Simulation summary

r2SCAN gives TbCoGe3 [I4mm, No. 107] (remark: 4f moments left out) a total magnetic moment of 0.00 μB per formula unit.
LDA gives Ca3FeRuO8 [R3m, No. 160] (remark: another spin order may be lower) a net magnetic moment per formula unit of 5.37 μB.
r2SCAN gives Li2CdOCl2 [Cmc2_1, No. 36] a net magnetic moment of 0.00 μB/formula unit.
r2SCAN predicts that Fe3RhPt4 [Pmma, No. 51] has a total spin moment per formula unit of 11.56 μB.
r2SCAN predicts that KTl2BS3 [Cm, No. 8] has a magnetic moment per formula unit of 0.00 μB.
WC gives Fe2Al [I4/mcm, No. 140] (remark: another spin order may be lower) a magnetic moment of 4.31 μB per formula unit.
r2SCAN gives HfFe3Co4 [Im-3m, No. 229] a total spin moment of 14.8 μB per formula unit.
r2SCAN predicts that MnRu4Ga3 [Im-3m, No. 229] has a total spin moment of 2.84 μB per formula unit.
r²SCAN+rVV10 gives TlInSe2 [Pmmn, No. 59] a net magnetic moment per formula unit of 0.00 μB.
r2SCAN gives BaLaNiRuO6 [R3, No. 146] a net magnetic moment of 0.00 μB/formula unit.
r2SCAN predicts that GdNiO3 [Pnma] (remark: the magnetic order is undecided) has a total spin moment of 8.0 μB per formula unit.
HSE06+D3(BJ) gives RuNO2F6 [Cmmm, No. 65] (remark: other calculations of this phase find no net moment) a net magnetic moment per formula unit of 3.0 μB.